DFT results

* orthorhombic SiTe (Cmc21, No. 36), sheet, 3 layers: rev-vdW-DF2 cleavage energy Ecl 0.4 J/m²
* ZrSe2 (R-3m), sheet, 2 layers: HSE06+D3 cleavage energy Ecl 0.2 J/m²